Calculated properties

Calculations on NaMgPSO3·9H2O (P2_1, monoclinic) with r2SCAN+rVV10 yield a hull distance of 3 meV per atom, a cohesive energy of the solid of 3.86 eV/atom and a density ρ of 1.74 g/cm3. With MGGAC, we obtain for CO2 (P4_2/mnm, tetragonal) a CBM effective mass of 0.71 m0. Calculations on Li5AgO4 (C2/m) with PBEsol+D3 yield a reciprocal of the direction-averaged inverse hole effective mass of 3.829 m0. With r²SCAN, we obtain for ScNi2Cu (P4/mmm) a bare intraband plasma frequency ħω_p of 2.80 eV, a position of the lowest plasmon resonance of 14.12 eV, a LSPR quality factor −ε′/ε″ (λ = 633 nm) of 0.09, a total solar absorptance of an opaque surface of 38 %, a visible transmittance T_vis at a film thickness of 10 nm of 14 % and a spectral width of the indefinite-permittivity range of 0.00 eV. Calculations on Ca2NiRh (R3m, rhombohedral) with r2SCAN+rVV10 yield a maximum ρλ over the transport axes of 33.9 ×10⁻¹⁶ Ω m² and a transport spin polarization P_t of 12 %. Calculations on NaCuZr2F11 (P-1, triclinic) with r2SCAN and HSE06 yield an ε_s of 7.8. With r2SCAN+rVV10, we obtain for hexagonal AgCoO2 (10-12) with a hexagonal Ti2GaN (10-10) overlayer a d_min (film–substrate) of 1.92 Å and a dipole-induced potential shift at the interface of -0.53 eV. Calculations on electrons in Na2(NH3)2B12H12 (P-3m1) with r2SCAN+SOC yield a largest ratio of power factor to scattering time at 300 K of 2.9 ×10¹⁰ W/(m K² s), a largest ratio of power factor to scattering time at 600 K of 7.9 ×10¹⁰ W/(m K² s) and a largest ratio of power factor to scattering time at 900 K of 14 ×10¹⁰ W/(m K² s). Calculations on Ti3WN6 (Fdd2, orthorhombic) with r²SCAN yield a net magnetization of 0.00 μB/atom. With r2SCAN+rVV10, we obtain for hexagonal InGaO3 (0001) with a cubic Mo3Si (111) overlayer a d_min (film–substrate) of 1.95 Å and a dipole-induced potential shift at the interface of -0.71 eV. Calculations on TiAsS (Immm) with r²SCAN (remark: metallic, and in good metals electrons carry most of the heat) yield a K/G of 1.43, a compressional wave velocity of 6.43 km s⁻¹, a transverse speed of sound of 3.87 km s⁻¹, an average sound velocity of 4.28 km s⁻¹, a θ_Debye of 497 K and a κ_ph,min of 1.2 W/m-K. With LDA, we obtain for CsRbPb2Br6 (Pmn21) an enthalpy of formation of -1.55 eV/atom. Calculations on Nb (Im-3m, cubic) with HSE12s yield a D(E) averaged from about 0.4 eV below to about 0.4 eV above E_F of 1.284 states/eV per atom. Calculations on Ba2HfS2Se2 (I4/mmm) (-1.2% biaxial strain in the (001) plane) with PBEsol (remark: without LO-TO splitting) yield a highest-frequency Γ mode without LO–TO splitting of 387 1/cm. With r2SCAN+SOC, we obtain for p-type carriers in Ba3YB9O18 (P6_3/m, hexagonal) (remark: The holes are so heavy that they may hop rather than move in bands, which the calculation assumes) a largest ratio of power factor to scattering time at 300 K of 7.1 ×10¹⁰ W/(m K² s), a largest ratio of power factor to scattering time at 600 K of 8.3 ×10¹⁰ W/(m K² s) and a largest ratio of power factor to scattering time at 900 K of 8.7 ×10¹⁰ W/(m K² s). Calculations on BaMgCu (I4/mmm, tetragonal) with r²SCAN yield a real part of the dielectric constant at a wavelength of 633 nm of -9.1 and an imaginary relative permittivity (2nk) at 633 nm of 7.6.